Task: estimate the WC result for monoclinic InAl3N3Sb in Cm.
Answer: volume of the unit cell 252.9 Å³ and number of atoms in the cell 16